First-principles data

SrIr₂GeSi (P4/nmm, #129) by r²SCAN -> ΔE_hull 64 meV per atom, cohesive energy 5.70 eV/atom, density of states at the Fermi energy 0.45 per eV per atom, unrenormalized Sommerfeld coefficient γ0 5.30 mJ/(mol K²), mass density 10.52 g/cm3, SOC-corrected formation energy -0.768 eV/atom
URhIn (P6̄2m, #189) by r²SCAN -> ΔE_hull 20 meV per atom, cohesive energy 4.96 eV/atom, density of states at the Fermi energy 0.99 per eV per atom, unrenormalized Sommerfeld coefficient γ0 6.99 mJ/(mol K²), mass density 11.83 g/cm3, SOC-corrected formation energy -0.548 eV/atom
W2MoAl (Ama2) by r²SCAN -> ΔE_hull 17 meV per atom, cohesive energy 6.43 eV/atom, density of states at the Fermi energy 0.43 per eV per atom, unrenormalized Sommerfeld coefficient γ0 4.04 mJ/(mol K²), mass density 13.33 g/cm3, SOC-corrected formation energy -0.126 eV/atom
SrMgAgZn (R3m, #160) by r²SCAN -> ΔE_hull 41 meV per atom, cohesive energy 2.16 eV/atom, density of states at the Fermi energy 0.52 per eV per atom, unrenormalized Sommerfeld coefficient γ0 4.88 mJ/(mol K²), mass density 4.56 g/cm3
Ti₄Ni₁₅Ga (P4/mmm, #123) by r²SCAN -> ΔE_hull 2 meV per atom, cohesive energy 5.00 eV/atom, density of states at the Fermi energy 0.27 per eV per atom, unrenormalized Sommerfeld coefficient γ0 12.6 mJ/(mol K²), mass density 8.38 g/cm3
Ca₇In₃N₂ (Cmmm, #65) by r²SCAN -> ΔE_hull 19 meV per atom, cohesive energy 3.40 eV/atom, density of states at the Fermi energy 0.46 per eV per atom, unrenormalized Sommerfeld coefficient γ0 13.0 mJ/(mol K²), mass density 3.68 g/cm3
Zr₂VRu₅B₂ (P4/mbm, #127) by r²SCAN -> ΔE_hull 0.0 meV per atom, cohesive energy 6.68 eV/atom, density of states at the Fermi energy 0.30 per eV per atom, unrenormalized Sommerfeld coefficient γ0 7.0 mJ/(mol K²), mass density 9.51 g/cm3
Y₃ScSi₂ (Immm, #71) by r²SCAN -> ΔE_hull 55 meV per atom, cohesive energy 4.95 eV/atom, density of states at the Fermi energy 0.59 per eV per atom, unrenormalized Sommerfeld coefficient γ0 8.34 mJ/(mol K²), mass density 4.20 g/cm3